Task: estimate the r²SCAN+U result for O3-NaCrO2 (space group R-3m).
Answer: rms displacement of Na along c at 298 K 0.080 angstrom, root mean square atomic displacement (Na, ⊥ c, 298 K) 0.087 angstrom, rms displacement of Cr along c at 298 K 0.059 angstrom, root mean square atomic displacement (Cr, ⊥ c, 298 K) 0.053 angstrom, rms displacement of O along c at 298 K 0.067 angstrom and root mean square atomic displacement (O, ⊥ c, 298 K) 0.064 angstrom